According to r2SCAN+rVV10 shifted to the HSE06 gap, RbGeIBr2 (space group P21/m) has an onset of direct absorption at 1 per μm of 3.46 eV, a calculated onset above band gap of 0.11 eV, an onset of direct absorption at 10 per μm of 3.65 eV, a direct absorption at 589 nm of 0.00 per μm and an efficiency of an ideal solar cell 0.5 μm thick by direct absorption of 1.3 %.
At the r2SCAN shifted to the HSE06 gap level, orthorhombic As2Bi24O41 (space group P222) shows an onset of direct absorption at 1 per μm of 3.26 eV, a calculated onset above band gap of 0.49 eV, an onset of direct absorption at 10 per μm of 4.15 eV, a direct absorption at 589 nm of 0.00 per μm and an efficiency of an ideal solar cell 0.5 μm thick by direct absorption of 2.2 %.
According to r2SCAN shifted to the HSE06 gap, monoclinic K2LiNbO4 (space group P2_1/c) has an onset of direct absorption at 1 per μm of 6.51 eV, a calculated onset above band gap of 0.57 eV, an onset of direct absorption at 10 per μm of 6.86 eV, a direct absorption at 589 nm of 0.00 per μm and an efficiency of an ideal solar cell 0.5 μm thick by direct absorption of 0.0 %.
At the r2SCAN shifted to the HSE06 gap level, monoclinic lead uranate (space group C2/c) shows an onset of direct absorption at 1 per μm of 3.92 eV, a calculated onset above band gap of 0.24 eV, an onset of direct absorption at 10 per μm of 4.34 eV, a direct absorption at 589 nm of 0.00 per μm and an efficiency of an ideal solar cell 0.5 μm thick by direct absorption of 0.2 %.
According to r2SCAN shifted to the HSE06 gap, orthorhombic CsLa2LiO4 (space group Cmcm) has an onset of direct absorption at 1 per μm of 4.97 eV, a calculated onset above band gap of 0.39 eV, an onset of direct absorption at 10 per μm of 5.50 eV, a direct absorption at 589 nm of 0.00 per μm and an efficiency of an ideal solar cell 0.5 μm thick by direct absorption of 0.0 %.
According to r2SCAN shifted to the HSE06 gap, orthorhombic INpO5 (space group Pna2_1) has an onset of direct absorption at 1 per μm of 3.97 eV, a calculated onset above band gap of 0.02 eV, a direct absorption at 589 nm of 0.00 per μm and an efficiency of an ideal solar cell 0.5 μm thick by direct absorption of 0.0 %.
At the r2SCAN+rVV10 shifted to the HSE06 gap level, triclinic C6H16GeI2P2 (space group P-1) shows an onset of direct absorption at 1 per μm of 3.77 eV, a calculated onset above band gap of 0.21 eV, an onset of direct absorption at 10 per μm of 3.88 eV, a direct absorption at 589 nm of 0.00 per μm and an efficiency of an ideal solar cell 0.5 μm thick by direct absorption of 0.5 %.
At the r2SCAN shifted to the HSE06 gap level, rhombohedral F4H3Li (space group R-3c) shows an onset of direct absorption at 1 per μm of 10.70 eV, a calculated onset above band gap of 0.36 eV, an onset of direct absorption at 10 per μm of 11.22 eV, a direct absorption at 589 nm of 0.00 per μm and an efficiency of an ideal solar cell 0.5 μm thick by direct absorption of 0.0 %.
According to r2SCAN+rVV10 shifted to the HSE06 gap, C12H15ClN2O2S (space group P-1) has an onset of direct absorption at 1 per μm of 4.84 eV, a calculated onset above band gap of 0.14 eV, an onset of direct absorption at 10 per μm of 5.02 eV, a direct absorption at 589 nm of 0.00 per μm and an efficiency of an ideal solar cell 0.5 μm thick by direct absorption of 0.0 %.
According to r2SCAN shifted to the HSE06 gap, Rb3EuV2O8 (space group P-3m1) has an onset of direct absorption at 1 per μm of 3.50 eV, a calculated onset above band gap of 0.05 eV, an onset of direct absorption at 10 per μm of 3.64 eV, a direct absorption at 589 nm of 0.00 per μm and an efficiency of an ideal solar cell 0.5 μm thick by direct absorption of 1.2 %.
At the r2SCAN+rVV10 shifted to the HSE06 gap level, hexagonal CsMgPO4·6H2O shows an onset of direct absorption at 1 per μm of 8.05 eV, a calculated onset above band gap of 1.24 eV, an onset of direct absorption at 10 per μm of 8.48 eV, a direct absorption at 589 nm of 0.00 per μm and an efficiency of an ideal solar cell 0.5 μm thick by direct absorption of 0.0 %.
At the r2SCAN+rVV10 shifted to the HSE06 gap level, tetragonal Cs2F2ITl (space group P4/mmm) shows an onset of direct absorption at 1 per μm of 2.84 eV, a calculated onset above band gap of 0.07 eV, an onset of direct absorption at 10 per μm of 4.36 eV, a direct absorption at 589 nm of 0.00 per μm and an efficiency of an ideal solar cell 0.5 μm thick by direct absorption of 6.0 %.
According to r2SCAN shifted to the HSE06 gap, rhombohedral AsClCs2F6 (space group R-3m) has an onset of direct absorption at 1 per μm of 5.14 eV, a calculated onset above band gap of 0.17 eV, an onset of direct absorption at 10 per μm of 7.40 eV, a direct absorption at 589 nm of 0.00 per μm and an efficiency of an ideal solar cell 0.5 μm thick by direct absorption of 0.0 %.
According to r2SCAN shifted to the HSE06 gap, orthorhombic cadmium selenate (space group Pmn2_1) has an onset of direct absorption at 1 per μm of 4.74 eV, a calculated onset above band gap of 0.53 eV, an onset of direct absorption at 10 per μm of 5.58 eV, a direct absorption at 589 nm of 0.00 per μm and an efficiency of an ideal solar cell 0.5 μm thick by direct absorption of 0.0 %.
At the r2SCAN shifted to the HSE06 gap level, Ba2InO3F (space group P4/nmm) shows an onset of direct absorption at 1 per μm of 4.49 eV, a calculated onset above band gap of 0.86 eV, an onset of direct absorption at 10 per μm of 5.01 eV, a direct absorption at 589 nm of 0.00 per μm and an efficiency of an ideal solar cell 0.5 μm thick by direct absorption of 0.0 %.
At the r2SCAN shifted to the HSE06 gap level, Ba3Lu2O5Se (space group P4/mmm) shows an onset of direct absorption at 1 per μm of 4.23 eV, a calculated onset above band gap of 0.57 eV, an onset of direct absorption at 10 per μm of 4.92 eV, a direct absorption at 589 nm of 0.00 per μm and an efficiency of an ideal solar cell 0.5 μm thick by direct absorption of 0.0 %.